Calculated properties

At the r2SCAN level, tetragonal BaSr2Ti3O9 [No. 123] shows a unit-cell volume of 183.7 Å³ and a number of atoms in the cell of 15.
According to PBEsol, tetragonal VNi [No. 123] has a volume of the unit cell of 22.99 Å³ and a number of atoms in the cell of 2.
At the r2SCAN level, tetragonal SrCaSi4 [No. 119] shows a cell volume V of 260.0 Å³, a number of formula units Z of 2 and a volume per atom of 21.67 Å³.
According to r2SCAN, orthorhombic HfTaO3N [No. 38] has a unit cell volume (Z = 2) of 146.4 Å³.
At the r2SCAN level, Ti2TaC3 [Pnma] shows a unit cell volume of 251.8 Å³, a number of formula units Z of 4 and a volume per atom of 10.49 Å³.
According to PBE, La4O4SeS [C2/c] has a cell volume V of 818.0 Å³, a number of formula units Z of 4 and a volume per atom of 20.45 Å³.
According to PBEsol, CoNi3 [R-3m] has a volume of the unit cell (hexagonal axes) of 124.7 Å³, a number of atoms in the cell of 12 and a volume per atom of 10.39 Å³.
According to PBEsol, Zn2SSe [P-4m2] has a volume of the conventional unit cell of 83.14 Å³ and a number of atoms in the cell of 4.